Computed values

Sb1 Sr1 Yb1 (space group I4/mmm) by DFT (r2SCAN) => crystallographic density D_x 6.32 g/cm3, decomposition energy (negative if stable) -37 meV/atom, cohesive energy of the solid 3.21 eV atom⁻¹, density of states at the Fermi level 0.51 per eV per atom
MgBr₂·2H₂O (space group C2/m) by r2SCAN+D3 => crystallographic density D_x 2.89 g/cm3, decomposition energy (negative if stable) -17 meV/atom
Np2 Ru2 Sn1 (space group P4/mbm) by DFT (PBE) => crystallographic density D_x 13.10 g/cm3, decomposition energy (negative if stable) 22 meV/atom, cohesive energy of the solid 5.53 eV atom⁻¹, density of states at the Fermi level 2.44 per eV per atom
Cr5 Cs12 F7 O16 (space group R-3m) by r2SCAN+U => crystallographic density D_x 4.14 g/cm3, decomposition energy (negative if stable) 37 meV/atom
palladium monotelluride (PdTe) (space group R3m) by DFT (r2SCAN) => crystallographic density D_x 8.55 g/cm3, decomposition energy (negative if stable) 5 meV/atom, cohesive energy of the solid 3.55 eV atom⁻¹, density of states at the Fermi level 0.42 per eV per atom; vs experiment: PdTe (P63/mmc): cohesive energy = 626 kJ/mol, or 3.24 eV per atom (heats of formation); PdTe (kotulskite, nickeline type, P63/mmc): density = 9.18 g/cm³
perovskite EuCrO₃ by r2SCAN+U => crystallographic density D_x 7.47 g/cm3, decomposition energy (negative if stable) -80 meV/atom; vs experiment: density = 7.604 g/cm³ (perovskite, from unit-cell volume)
Rh9Cu (space group R-3m) by DFT (r2SCAN) => crystallographic density D_x 12.13 g/cm3, decomposition energy (negative if stable) 13 meV/atom, cohesive energy of the solid 5.27 eV atom⁻¹, density of states at the Fermi level 1.15 per eV per atom
H5 Ir1 Sr2 (space group I4mm) by DFT (r2SCAN) => crystallographic density D_x 5.57 g/cm3, decomposition energy (negative if stable) -49 meV/atom, cohesive energy of the solid 3.50 eV atom⁻¹; vs experiment: H5 Ir1 Sr2 (fluorite-type metal lattice, Fm-3m): density = 5.46 g/cm³
B4 O12 Si3 (space group Cmc2₁) by DFT (r2SCAN) => crystallographic density D_x 1.18 g/cm3, decomposition energy (negative if stable) 42 meV/atom, cohesive energy of the solid 6.56 eV atom⁻¹
Cl8 Cr1 Tl5 (space group Cmmm) by r2SCAN+U+rVV10 => crystallographic density D_x 4.69 g/cm3, decomposition energy (negative if stable) 78 meV/atom
Na2 Se4 Sn1 Zn1 (space group I-4) by r2SCAN+rVV10 => crystallographic density D_x 4.13 g/cm3, cohesive energy of the solid 3.17 eV atom⁻¹
Fe1 Mg2 Sb2 (space group I-42d) by DFT (r2SCAN) => crystallographic density D_x 4.21 g/cm3, cohesive energy of the solid 2.78 eV atom⁻¹